Computed values

Calculations on the beryllium manganese telluride Be₃MnTe₄ (I4̄2m) with HSE06 yield a cell volume (16 atoms) of 395.2 Å³ and a volume per atom of 24.70 Å³. Calculations on AgInGeTe₄ (I4̄) with r2SCAN+rVV10 yield a unit cell volume of 449.3 Å³, a number of formula units Z of 2 and a volume per atom of 32.09 Å³. With r²SCAN, we obtain for demicheleite-(Cl) (BiSCl) (Pnma) a cell volume of 324.1 Å³ and a number of formula units Z of 4. Calculations on rock-salt TiC (Fm3̄m) with PET-OMat-S (machine-learned potential) yield a cell volume of 81.60 Å³ and a number of atoms in the cell of 8.